Computed values

r2SCAN meta-GGA gives Tb2O3 (Ia-3) (remark: 4f levels left out) a computed lowest direct bandgap of 4.47 eV. As measured, it has a band gap of 3.7 eV.